First-principles data

FePS (space group P21/c, #14), phosphorus vacancy (VP) by r2SCAN with HSE06 band edges (remark: further charges may be stable) -> number of singly occupied orbitals in the 0 charge state 3, number of singly occupied orbitals in the -1 charge state 2
Sr6CaHf(BO3)6 (space group R-3), O vacancy, site 18f at 0.01 0.26 0.19 by r2SCAN with HSE06 band edges -> number of singly occupied orbitals in the +2 charge state 0.00, number of singly occupied orbitals in the 0 charge state 0.00, number of singly occupied orbitals in the -1 charge state 1, number of singly occupied orbitals in the -2 charge state 0.00
BaGe2O5 (space group Cmce), As on Ge's site, site 8f at 0 0.17 0.82 by r2SCAN with HSE06 band edges -> number of singly occupied orbitals in the +1 charge state 0.00, number of singly occupied orbitals in the 0 charge state 1, number of singly occupied orbitals in the -1 charge state 0.00
MgSnP2 (space group I-42d, #122), aluminum incorporated on the magnesium sublattice (AlMg) by r2SCAN with HSE06 band edges -> number of singly occupied orbitals in the +1 charge state 0.00, number of singly occupied orbitals in the 0 charge state 1
AgInS2 (space group Pna21), interstitial In by r2SCAN with HSE06 band edges (remark: further charges may be stable) -> number of singly occupied orbitals in the +3 charge state 0.00, number of singly occupied orbitals in the +2 charge state 1, number of singly occupied orbitals in the +1 charge state 0.00
Zn2AlO2N (space group Cmc21, #36), cobalt incorporated on the zinc sublattice (CoZn) by r2SCAN with HSE06 band edges (remark: further charges may be stable) -> number of singly occupied orbitals in the +2 charge state 5, number of singly occupied orbitals in the +1 charge state 4, number of singly occupied orbitals in the 0 charge state 3
strontium thiocyanate (space group C2/c, #15), sulfur-on-nitrogen antisite (SN) by r2SCAN with HSE06 band edges -> number of singly occupied orbitals in the +1 charge state 0.00, number of singly occupied orbitals in the 0 charge state 1, number of singly occupied orbitals in the -1 charge state 0.00, number of singly occupied orbitals in the -2 charge state 1, number of singly occupied orbitals in the -3 charge state 0.00
wurtzite-derived Zn3WN4, nitrogen-on-zinc antisite (NZn), Wyckoff site 4b, x = 0.25, y = 0.33, z = 0.5 by r2SCAN with HSE06 band edges -> number of singly occupied orbitals in the +3 charge state 0.00, number of singly occupied orbitals in the +1 charge state 0.00, number of singly occupied orbitals in the 0 charge state 1, number of singly occupied orbitals in the -1 charge state 0.00, number of singly occupied orbitals in the -2 charge state 1, number of singly occupied orbitals in the -3 charge state 0.00